Computed values

r²SCAN gives LaRh₂ZnSi (P4/nmm, no. 129) an interband ε2 (3 eV) of 18 and an interband ε2 (5 eV) of 6.4.
r²SCAN+U gives Fe₂Pd(P₂O₇)₂ (P2₁/c, no. 14) an energy above hull of 0.0 meV/atom and a density of 3.40 g/cm³.